Computed values

compound, symmetry, method, phonon free energy F_ph(50 K) [meV atom⁻¹], phonon free energy F_ph(100 K) [meV atom⁻¹], phonon free energy F_ph(200 K) [meV atom⁻¹], phonon free energy F_ph(298 K) [meV atom⁻¹], phonon free energy F_ph(600 K) [meV atom⁻¹], phonon free energy F_ph(1000 K) [meV atom⁻¹]
potassium molybdate, C2/m, r2SCAN, 57, 53, 36, 11, -104, -312